Calculations on zirconium trisulfide (ZrS$_{3}$) (space group P2$_{1}$/m, monoclinic) with MACE-MPA-0+D3(BJ) (machine-learned potential) yield a unit cell volume of 165.9 Å³, a number of formula units Z of 2 and a volume per atom of 20.74 Å³. With r²SCAN, we obtain for C1 Ge1 Sn1 (space group F222, orthorhombic) a unit cell volume of 443.4 Å³ and a number of formula units Z of 8. Calculations on calcium magnesium oxide (CaMgO$_{2}$) (space group Imma, orthorhombic) with PBE yield a unit cell volume (32 atoms) of 383.7 Å³. Calculations on C15 TaCo$_{2}$ (space group Fd$\bar{3}$m, cubic) with rVV10 yield a unit cell volume of 309.4 Å³ and a number of atoms in the cell of 24. Calculations on Ga1 K1 Se4 Si1 (space group I222, orthorhombic) with r²SCAN+rVV10 yield a unit cell volume of 398.4 Å³ and a number of formula units Z of 2. Calculations on Ba1 Br1 Te1 (space group Immm, orthorhombic) with r²SCAN yield a unit cell volume (12 atoms) of 480.7 Å³ and a volume per atom of 40.06 Å³. With r²SCAN, we obtain for YWO4 (space group Cmmm) a unit cell volume of 156.4 Å³ and a number of atoms in the cell of 12. Calculations on rhombohedral BiI3 (space group R-3) with r²SCAN+D4 yield a unit cell volume (hexagonal axes, Z = 6) of 1060 Å³ and a volume per atom of 44.15 Å³. With r²SCAN+rVV10, we obtain for S8 Se6 W7 (space group P$\bar{6}$2c, hexagonal) a unit cell volume of 840.8 Å³ and a number of atoms in the cell of 42. With PET-OMATPES (a learned potential that was trained on r²SCAN), at its own relaxed structure and not DFT's, we obtain for C14 HfMn$_{2}$ (space group P6$_{3}$/mmc, hexagonal) a unit cell volume of 169.9 Å³ and a number of formula units Z of 4. With r²SCAN+rVV10, we obtain for Er1 O6 Se1 Y1 (space group C2/c, monoclinic) a unit cell volume of 893.5 Å³ and a number of formula units Z of 8. Calculations on Li$_{11}$Fe$_{2}$N$_{7}$ (lithium iron nitride) (space group C2, monoclinic) with r²SCAN yield a unit cell volume of 365.6 Å³, a number of formula units Z of 2 and a volume per atom of 9.140 Å³. With LDA, we obtain for Na2Ag2SeTe (space group P-6m2) a unit cell volume of 132.8 Å³, a number of atoms in the cell of 6 and a volume per atom of 22.13 Å³. Calculations on NaBi$_{3}$Se$_{5}$ (sodium bismuth selenide) (space group C2/m, monoclinic) with r²SCAN+rVV10 yield a unit cell volume of 1014 Å³, a number of atoms in the cell of 36 and a volume per atom of 28.16 Å³. Calculations on Au2 Rb2 S1 Se3 (space group Amm2, orthorhombic) with LDA yield a unit cell volume of 426.9 Å³ and a number of formula units Z of 2. Calculations on Cu3 La7 O16 Sr1 Zn1 (space group P1, triclinic) with r²SCAN yield a unit cell volume (28 atoms) of 379.1 Å³ and a volume per atom of 13.54 Å³. With r²SCAN, we obtain for Ag$_{3}$Cu$_{4}$O$_{8}$ (silver copper oxide) (space group P$\bar{1}$, triclinic) a unit cell volume of 185.4 Å³ and a number of formula units Z of 1. Calculations on ZrRhPtAu (space group Pmmm) with PET-MAD-S 1.6 (machine-learned potential) yield a unit cell volume of 65.75 Å³, a number of formula units Z of 1 and a volume per atom of 16.44 Å³. With r²SCAN, we obtain for Mn6FeZnN2 (space group P4/mmm) a unit cell volume of 121.5 Å³ and a number of formula units Z of 1. With MACE-MPA-0 (machine-learned potential), we obtain for 1T-lithium titanium disulfide a unit cell volume (Z = 1) of 63.94 Å³. With r²SCAN, we obtain for intermetallic Fe$_{5}$Co$_{3}$Pd$_{2}$ (space group P4/mmm, tetragonal) a unit cell volume (10 atoms) of 123.9 Å³. With PBEsol, we obtain for TiCoAl5 (space group P4/mmm) a unit cell volume (Z = 1) of 104.9 Å³ and a volume per atom of 14.98 Å³. Calculations on CeFeGe$_{3}$ (cerium iron germanide) (space group I4mm, tetragonal) with r²SCAN yield a unit cell volume (10 atoms) of 185.7 Å³. Calculations on intermetallic RhCu$_{5}$ (space group Pm, monoclinic) with PET-OMAD-S (machine-learned potential) yield a unit cell volume (6 atoms) of 70.86 Å³. Calculations on Ba2 Cl2 O2 Zn1 (space group C2/m, monoclinic) with PBEsol yield a unit cell volume of 314.4 Å³, a number of formula units Z of 2 and a volume per atom of 22.46 Å³. Calculations on Ag$_{2}$CuGaF$_{6}$ (silver copper gallium fluoride) (space group P2$_{1}$/c, monoclinic) with r²SCAN yield a unit cell volume (Z = 2) of 253.6 Å³. With GFN1-xTB (tight binding), we obtain for C2 N2 Nb1 Ti3 (space group P4mm, tetragonal) a unit cell volume of 72.58 Å³, a number of atoms in the cell of 8 and a volume per atom of 9.072 Å³. Calculations on cubic SrRuO3 (space group Pm-3m) with PBEsol yield a unit cell volume of 59.70 Å³ and a number of atoms in the cell of 5. With PBE, we obtain for Na$_{4}$Al$_{3}$I$_{13}$ (sodium aluminum iodide) (space group R3m, rhombohedral) a unit cell volume (hexagonal axes) of 4669 Å³, a number of formula units Z of 3 and a volume per atom of 77.81 Å³. With HSE06, we obtain for Sr$_{2}$WTiO$_{6}$ (strontium tungsten titanium oxide) (space group C2/m, monoclinic) a unit cell volume of 243.5 Å³ and a number of atoms in the cell of 20. Calculations on KRb3Ge2As4 (space group Cm) with PET-MAD-S 1.6 (machine-learned potential) yield a unit cell volume of 664.3 Å³ and a number of atoms in the cell of 20. Calculations on LuCd$_{2}$TaO$_{6}$ (lutetium cadmium tantalum oxide) (space group P2$_{1}$/c, monoclinic) with HSE06 yield a unit cell volume (20 atoms) of 251.6 Å³ and a volume per atom of 12.58 Å³.